r²SCAN predicts that monoclinic K₃WN₃ (C2/m, monoclinic) has an E_form of -0.5 eV/atom.